formula, symmetry, theory, result
HgRe2O8, P-3, r2SCAN+rVV10, basal-plane hole effective mass 4.3 m₀; hole effective mass along c 5.8 m₀
Au(O₂)Cl, "C2/c, no. 15", r2SCAN+rVV10, valence-band hole effective mass at an angle of 8° to the reciprocal axis a* 0.32 m₀; effective mass of holes at 8° to the c-axis 0.71 m₀; hole effective mass along the b axis 1.2 m₀
C5H6O4, P-1, r2SCAN+rVV10, effective mass of holes in a direction inclined at 16° to [011̄] 4.0 m₀; effective mass of holes in a direction inclined at 11° to [111] 7.4 m₀; effective mass of holes in a direction inclined at 24° to [101̄] 26 m₀
Ca₅Co₃Si₄O₁₆, "P1̄, no. 2", r2SCAN+U, "hole effective mass along the b axis 1.6 m₀; a-axis hole mass m_h,a 5.0 m₀"
C14H18N12O8Zn, P-1, r2SCAN+rVV10, effective mass of holes in a direction inclined at 3° to [11̄1̄] 2.6 m₀; effective mass of holes in a direction inclined at 16° to [11̄1] 9.6 m₀
ZrSb(PO₄)₃, "R3c, no. 161", r2SCAN, basal-plane hole effective mass 8.8 m₀; hole effective mass along c 5.2 m₀
monoclinic Ba₂CoSi₂O₇, -, r2SCAN+U, effective mass of holes at 27° to the c-axis 19 m₀; valence-band hole effective mass at an angle of 27° to the reciprocal axis a* 37 m₀
Rb₆OSe₂, "P3̄m1, no. 164", r2SCAN+rVV10, basal-plane hole effective mass 25 m₀; hole effective mass along c 22 m₀
Ag₂Nb₄O₁₁, "R3c, no. 161", r2SCAN, basal-plane hole effective mass 14 m₀; hole effective mass along c 3.0 m₀
Lu₃Mg₂VS₈, "R3̄m, no. 166", r2SCAN, basal-plane hole effective mass 5.5 m₀; hole effective mass along c 4.9 m₀
iron pyroborate, "P1, no. 1", r2SCAN+U, hole effective mass at 2 degrees from the crystallographic a direction 9.0 m₀; effective mass of holes in the [011̄] direction 44 m₀
Cs₂NaRhBr₆, "P3̄m1, no. 164", r2SCAN+rVV10, basal-plane hole effective mass 4.9 m₀; hole effective mass along c 5.5 m₀
C₂₄H₃₅I₂NO₅, "P1, no. 1", r2SCAN+rVV10, hole effective mass at 5 degrees from the crystallographic a direction 22 m₀; effective mass of holes in a direction inclined at 10° to [011̄] 42 m₀
SnOF2, P21, r2SCAN, effective mass of holes at 4° to the c-axis 2.7 m₀; valence-band hole effective mass at an angle of 4° to the reciprocal axis a* 18 m₀; hole effective mass along the b axis 29 m₀
Cs3Ca2I7, I4/mmm, r2SCAN+rVV10, basal-plane hole effective mass 2.9 m₀; hole effective mass along c 5.5 m₀
Li8CrS6, P63cm, r2SCAN, basal-plane hole effective mass 2.5 m₀; hole effective mass along c 1.9 m₀